Calculated properties

formula; symmetry; case; functional; mean density of states in a window of roughly ±0.4 eV centred on E_F [states/eV per atom]
La₂Pt₂Pd₄B; I4/mmm, tetragonal; Ni_Pt defect, site fraction 1/8; HSE06 hybrid DFT; 0.283
La5Pd2Au; I4/mcm; -; HSE12s; 0.946